| Compound | Space group | Method | Remark | Result |
|---|---|---|---|---|
| BaLuCuSe3 | Cmcm | HSE06 | - | unit cell volume 609.1 Å³; number of atoms in the cell 24; volume per atom 25.38 Å³ |
| PbSn | Pmma, #51 | LAK | - | conventional cell volume (Z = 2) 169.4 Å³; volume per atom 42.35 Å³ |
| Ti4Sn2CP | P-3m1, #164 | r²SCAN | - | volume of the unit cell (Z = 1) 130.7 Å³ |
| MoWO4 | P4/mmm | optB88-vdW | doubtful: a missing or small moment may come from starting with too little spin, or none | cell volume 59.82 Å³; number of formula units Z 1; volume per atom 9.970 Å³ |
| MgZnV4O10 | Amm2 | r2SCAN+U | - | cell volume V 406.1 Å³; number of formula units Z 2 |
| Sc2MgZnAl2O8 | Imm2, #44 | PBEsol | - | volume of the unit cell 300.8 Å³; number of formula units Z 2; volume per atom 10.74 Å³ |
| Tl2Ga2SeTe3 | Fmm2, #42 | MACE-MPA-0 (machine-learned potential) | - | conventional cell volume 1013 Å³; number of formula units Z 4 |
| Li2BaMg(PO4)2 | P-3, #147 | r²SCAN | - | volume of the unit cell (Z = 1) 155.5 Å³; volume per atom 11.11 Å³ |